Q: What does r2SCAN+rVV10 give for Sr2Cu2Cl7 in C2/m?
A: The energy above hull is 105 meV/atom, the cohesive energy is 3.77 eV/atom and the density is 2.90 g/cm³.

Q: What does r2SCAN+rVV10 give for BaZrS3 in C2/m?
A: The energy above hull is 65 meV/atom, the cohesive energy is 5.59 eV/atom and the density is 4.22 g/cm³.

Task: estimate the DFT (r2SCAN) result for K4EuSi3O9 in Ama2.
Answer: energy above hull 0.0 meV/atom, cohesive energy 5.40 eV/atom and density 3.43 g/cm³

Q: What does r2SCAN+rVV10 give for Tl2CdBr2F2 in I4/mmm?
A: The energy above hull is 22 meV/atom, the cohesive energy is 3.15 eV/atom, the density is 7.17 g/cm³ and the formation energy with spin-orbit coupling is -1.554 eV/atom.

Task: estimate the r2SCAN+rVV10 result for Cs2NaLuI6 in Fm-3m.
Answer: energy above hull 11 meV/atom, cohesive energy 3.25 eV/atom, density 4.69 g/cm³ and formation energy with spin-orbit coupling -1.634 eV/atom

Q: What does DFT (r2SCAN) give for TiVRhGa in F-43m?
A: The energy above hull is 0.0 meV/atom, the cohesive energy is 5.12 eV/atom and the density is 7.82 g/cm³.

Q: What does r2SCAN+rVV10 give for HgUO2(TeO3)2 in C2/m?
A: The energy above hull is 29 meV/atom, the cohesive energy is 4.61 eV/atom, the density is 7.24 g/cm³ and the formation energy with spin-orbit coupling is -1.735 eV/atom.

Task: estimate the DFT (r2SCAN) result for Ag3AuF6 in P21/c.
Answer: energy above hull 49 meV/atom, cohesive energy 2.92 eV/atom, density 7.04 g/cm³ and formation energy with spin-orbit coupling -1.197 eV/atom

Task: estimate the r2SCAN+rVV10 result for Cs2CN2 in Immm.
Answer: energy above hull 15 meV/atom, cohesive energy 4.38 eV/atom and density 3.71 g/cm³

Q: What does r2SCAN+U give for MgNi2O4 in Cm?
A: The energy above hull is 54 meV/atom and the density is 4.94 g/cm³.

Task: estimate the DFT (r2SCAN) result for monoclinic CuNb2O6.
Answer: energy above hull 2 meV/atom, cohesive energy 6.17 eV/atom and density 5.58 g/cm³
Experiment gives CuNb2O6 (phase not stated) a density of 5.6 g/cm³.

Q: What does r2SCAN+rVV10 give for Na3La2PrTe6 in C2/m (remark: 4f levels left out)?
A: The energy above hull is 0.0 meV/atom, the density is 5.12 g/cm³ and the formation energy with spin-orbit coupling is -1.610 eV/atom.

Q: What does r2SCAN+U give for U3F12·H2O in Cm?
A: The energy above hull is 0.0 meV/atom and the density is 6.63 g/cm³.

Q: What does r2SCAN+U+rVV10 give for NiHCl4 in P-1?
A: The energy above hull is 78 meV/atom and the density is 2.60 g/cm³.

Task: estimate the r2SCAN+rVV10 result for La3AuGeSe7 in P6_3.
Answer: energy above hull 0.0 meV/atom, cohesive energy 4.91 eV/atom, density 6.62 g/cm³ and formation energy with spin-orbit coupling -1.620 eV/atom

Task: estimate the DFT (r2SCAN) result for CsGaH2 in Pnma.
Answer: energy above hull 0.0 meV/atom, cohesive energy 2.37 eV/atom and density 3.80 g/cm³